Within r2SCAN+rVV10, La₃MgO (Cmmm) is found to have a plasma frequency of 2.90 eV, a rms Fermi velocity of 3.36 ×10⁵ m/s, a resistivity times mean free path of 20.7 ×10⁻¹⁶ Ω m², a lowest plasma frequency of 2.56 eV, a highest plasma frequency of 3.13 eV and a resistivity times mean free path along best axis of 18.6 ×10⁻¹⁶ Ω m². Within SCAN+rVV10, ZrCoZn₅ (P4/mmm) is found to have a computed band gap of 0.0 eV. TiAl (P4/mmm) (on the lattice of MnAl) was studied in HSE06 (remark: without LO-TO splitting), where its highest zone-center phonon frequency equals 358 cm-1. Cs₂PtHg (P3̄m1) was studied in r2SCAN, where its mean Bader charge (Cs) equals 0.67 e, its mean Bader charge (Pt) equals -1.02 e and its mean Bader charge (Hg) equals -0.33 e.